DFT results

Within HSE06 hybrid DFT, Mg₄PdAg₂ [R-3m] is found to have a unit cell volume (hexagonal axes) of 408.4 Å³, a number of atoms in the cell of 21 and a volume per atom of 19.45 Å³.
MoAl₅ [R32] was studied in PET-OMat-S (machine-learned potential), where its unit cell volume (hexagonal axes) equals 277.7 Å³, its number of atoms in the cell equals 18 and its volume per atom equals 15.43 Å³.
Within DFT-LDA, Ga₃N₂As [I-4m2] is found to have a unit cell volume (12 atoms) of 170.1 Å³.
ordered Hf₀.₅Zr₀.₅O₂ [P2₁/m] was studied in GGA-PBE, where its unit cell volume (12 atoms) equals 136.6 Å³.
Within DFT-LDA, InAl₅P₆ [R3] is found to have a unit cell volume (hexagonal axes, 36 atoms) of 746.0 Å³ and a volume per atom of 20.72 Å³.
Mn₃N [P-6m2] was studied in GGA-PBEsol, where its unit cell volume equals 36.32 Å³ and its number of atoms in the cell equals 4.
Within GGA-PBEsol, BaS3 [P-421m] is found to have a unit cell volume of 189.1 Å³ and a number of atoms in the cell of 8.
AgAs₂ [Pnnm] was studied in GGA-PBE, where its unit cell volume equals 138.2 Å³ and its number of formula units Z equals 2.
NbRuRhAl [P4mm] was studied in r2SCAN meta-GGA, where its unit cell volume (Z = 1) equals 58.17 Å³.
Fe2Ni3Be [P4/mmm] was studied in r2SCAN meta-GGA, where its unit cell volume (Z = 1) equals 62.04 Å³ and its volume per atom equals 10.34 Å³.
Within PET-MAD-S 1.6 (machine-learned potential), TiHfGe₂Si₂ [F222] is found to have a unit cell volume of 381.4 Å³ and a number of atoms in the cell of 24.
Cu2Ag [I4/mmm] was studied in GGA-PBEsol, where its unit cell volume (6 atoms) equals 79.51 Å³.
Within r2SCAN meta-GGA, Hf₃Te₂ [I4/mmm] is found to have a unit cell volume (Z = 2) of 257.4 Å³.
Within optPBE-vdW, TiSn₃S₆Te₂ [P3m1] is found to have a unit cell volume (12 atoms) of 306.2 Å³.
Within rev-vdW-DF2, L12 YPt₃ is found to have a unit cell volume of 68.55 Å³, a number of formula units Z of 1 and a volume per atom of 17.14 Å³.
Within r2SCAN meta-GGA, Cu₂GaAlSe₄ [Aem2] is found to have a unit cell volume of 698.6 Å³ and a number of atoms in the cell of 32.
Within r²SCAN+rVV10, MgIn₄Te₄ [P-3m1] is found to have a unit cell volume (9 atoms) of 261.8 Å³.
Within r2SCAN meta-GGA, NiFeO(AsO₄) [Imma] is found to have a unit cell volume of 377.0 Å³, a number of atoms in the cell of 32 and a volume per atom of 11.78 Å³.
Within revPBE+D3, BaDy₂CuO₅ [Pnma] is found to have a unit cell volume (Z = 4) of 491.8 Å³ and a volume per atom of 13.66 Å³.
SrMg₃Ga₂ [C2/m] was studied in vdW-DF-cx, where its unit cell volume (24 atoms) equals 574.1 Å³ and its volume per atom equals 23.92 Å³.
Within r2SCAN meta-GGA, TbSnTe [P4/nmm] is found to have a unit cell volume of 169.7 Å³ and a number of atoms in the cell of 6.
Within PET-OMAD-S (machine-learned potential), HfSiC₂ [P6₃mc] is found to have a unit cell volume of 104.5 Å³ and a number of formula units Z of 2.
Within GGA-PBE, Sn3Ge5 [P3m1] is found to have a unit cell volume (8 atoms) of 227.5 Å³.
Within r²SCAN+rVV10, Fe₂BiSbO₈ [Immm] (remark: not the ground state) is found to have a unit cell volume of 275.9 Å³, a number of formula units Z of 2 and a volume per atom of 11.49 Å³.